{"formula": "InAl3P2Sb2", "sg": "Cm", "case": "+2% biaxial strain in the (001) plane", "xc": "LDA", "strain energy per atom [meV atom⁻¹]": 6.807, "mean in-plane stress (negative in compression) [GPa]": 2.146}
{"formula": "HfTi4C5", "sg": "R-3m", "case": "+3% uniaxial strain along [11-20]", "xc": "PET-OMat-S (machine-learned potential)", "strain energy per atom [meV atom⁻¹]": 11.37, "tension-positive uniaxial stress [GPa]": 11.47}
{"formula": "Al2In2PAsSb2", "sg": "Fmm2", "case": "-1% uniaxial strain along [100]", "xc": "r2SCAN+D3(BJ)", "strain energy per atom [meV atom⁻¹]": 0.766, "tension-positive uniaxial stress [GPa]": -0.897}
{"formula": "InAl2GaBAs5", "sg": "Cm", "case": "+2% biaxial strain in the (001) plane", "xc": "r²SCAN", "strain energy per atom [meV atom⁻¹]": 7.164, "mean in-plane stress (negative in compression) [GPa]": 2.567}
{"formula": "In2SbGaAlAs5", "sg": "Cm", "case": "+4.5% uniaxial strain along [001]", "xc": "r²SCAN", "strain energy per atom [meV atom⁻¹]": 9.906, "tension-positive uniaxial stress [GPa]": 2.770}
{"formula": "Cu2HgSnSSe3", "sg": "Cm", "case": "-1.5% uniaxial strain along [001]", "xc": "vdW-DF-cx", "strain energy per atom [meV atom⁻¹]": 0.788, "tension-positive uniaxial stress [GPa]": -0.683}
{"formula": "SnPtSSe3", "sg": "P3m1", "case": "+0.75% shear strain between [0001] and [11-20]", "xc": "r2SCAN+D3(BJ)", "strain energy per atom [meV atom⁻¹]": 0.049, "shearing stress [GPa]": 0.091}
{"formula": "Mg3Zn2Te5", "sg": "I-4m2", "case": "+1.5% uniaxial strain along [001]", "xc": "PET-OMAD-S (machine-learned potential)", "strain energy per atom [meV atom⁻¹]": 0.608, "tension-positive uniaxial stress [GPa]": 0.430}
{"formula": "Sr2SnH8", "sg": "C2/m", "case": "-2% biaxial strain in the (001) plane", "xc": "PET-OMAD-S (machine-learned potential)", "strain energy per atom [meV atom⁻¹]": 2.178, "mean in-plane stress (negative in compression) [GPa]": -1.328}
{"formula": "PdIn2", "sg": "I4/mcm", "case": "+1.6% biaxial strain in the (100) plane, other dimensions held", "xc": "r²SCAN", "strain energy per atom [meV atom⁻¹]": 5.938, "mean in-plane stress (negative in compression) [GPa]": 2.683}
{"formula": "PbNb2O6", "sg": "C2/m", "case": "+3% biaxial strain in the (001) plane", "xc": "MACE-MPA-0 (machine-learned potential)", "strain energy per atom [meV atom⁻¹]": 14.70, "mean in-plane stress (negative in compression) [GPa]": 5.069}
{"formula": "SrGaSiH", "sg": "P3m1", "case": "-2.4% biaxial strain in the (10-10) plane", "xc": "SOGGA", "strain energy per atom [meV atom⁻¹]": 8.182, "mean in-plane stress (negative in compression) [GPa]": -3.137}